| crystal | symmetry | functional | result |
|---|---|---|---|
| Sn₂Ge₃S₅ | C2/m, No. 12 | vdW-DF | unit cell volume 483.4 Å³; number of formula units Z 2 |
| Cs₂FI | R3̄m, No. 166 | PBEsol | unit cell volume (hexagonal axes) 447.6 Å³; number of formula units Z 3; volume per atom 37.30 Å³ |
| Ba₃TiMn₂O₉ | Cmm2, No. 35 | PBE+U | unit cell volume 387.9 Å³; number of formula units Z 2 |
| YPd₁₄Au | P4/mmm, No. 123 | r²SCAN | unit cell volume (Z = 1) 249.9 Å³; volume per atom 15.62 Å³ |
| Pd2AgSn | Fm-3m | SCAN | unit cell volume 263.9 Å³; number of atoms in the cell 16 |
| Cu₂CdSiSe₄ | I4̄2m, No. 121 | r2SCAN+rVV10 | unit cell volume (16 atoms) 353.1 Å³ |
| Be₇B₂Se₁₀ | C2, No. 5 | r²SCAN | unit cell volume (Z = 2) 654.0 Å³; volume per atom 17.21 Å³ |
| Tl3NSe3 | R3m | LDA | unit cell volume (hexagonal axes) 501.9 Å³; number of formula units Z 3 |